Task: estimate the PBEsol result for Ir$_{8}$MgCu$_{8}$Sr$_{15}$O$_{48}$ (P1).
Answer: volume of the unit cell (80 atoms) 968.8 Å³